Computed values

MgMnS2 [P2221, orthorhombic]; r²SCAN; net moment per formula unit 0.00 μB
Ti3Pt4Ge4 [P-43m, cubic]; r²SCAN (remark: the magnetic order is undecided); net moment per formula unit 0.57 μB
Ag2VO4 [I-42m, tetragonal]; r2SCAN+rVV10; net magnetic moment 0.00 μB/formula unit
Cs3YF6 [Fm-3m]; r²SCAN; total spin moment per formula unit 0.00 μB